Computed values

Crystal; Symmetry; Case; Functional; Remark; Result
ν-dysprosium borate; -; -; r2SCAN; -; "mean Bader basin volume (Dy) 13.0 Å³; mean Bader basin volume (B) 1.5 Å³; mean Bader basin volume (O) 13.6 Å³"
Cd3MgS2Te2; R3m, #160; -; PET-OMAD-S (machine-learned potential); without LO-TO splitting; highest zone-center phonon 356 cm⁻¹
Ca3NiAl3Si2; P-62m; -; r2SCAN; -; "nearest neighbours (Ni–Al) 2.68 Å; nearest neighbours (Al–Si) 2.70 Å; nearest neighbours (Ca–Ni) 2.85 Å"
Ag5AuZn6; Cmmm, #65; -; r2SCAN; -; mean interband ε2 from 800 to 2500 nm 7.1
Zr2SnP; R3m, #160; -; r2SCAN; metallic, and in good metals electrons carry most of the heat; "bulk over shear modulus 2.90; longitudinal sound speed 5.00 km/s; transverse sound speed 2.43 km/s; mean sound speed 2.73 km/s; Debye temperature 294 K; minimum lattice thermal conductivity 0.72 W/(m K)"
Ti3InAl2; P4/mmm, #123; -; r2SCAN; -; bulk modulus 116 GPa
SrPt3Ge; P4/nmm; -; r2SCAN; -; resistivity times mean free path along worst axis 35.5 ×10⁻¹⁶ Ω m²
Pd13Ge2; P-1; -; r²SCAN+rVV10; -; formation energy -0.22 eV per atom
potassium hexafluoronickelate(III); I4/m, #87; -; r²SCAN+U; -; "field gradient Vzz (Ni) -13.5 ×10²¹ V/m²; field gradient's asymmetry (Ni) 0.01; quadrupole coupling size (Ni) 52.7 MHz; highest NQR line (Ni) 26.4 MHz"
Ca2RuTcO6(001) surface; P2_1/c, #14; -; r2SCAN; -; work function 4.40 eV
Mg3Ag2Zn2Ga4; P-3m1, #164; -; r2SCAN; -; "states at the Fermi level per eV per atom of its element (Ag 4d) 0.058; states at the Fermi level per eV per atom of its element (Zn 3d) 0.010; states at the Fermi level per eV per atom of its element (Ga 4s) 0.056; states at the Fermi level per eV per atom of its element (Ga 4p) 0.54"
CeTeCl; P4/nmm, #129; at 300 kelvin; r²SCAN+rVV10; -; "frequency below which heat is carried in 100 nm grains (50%) 77 cm-1; frequency below which heat is carried in 100 nm grains (90%) 190 cm-1"